First-principles data

Crystal, Symmetry, Theory, Volume of the unit cell [Å³], Number of atoms in the cell
monoclinic Ag2AsCu2O6, C2/m, DFT (r2SCAN), 272.4, 22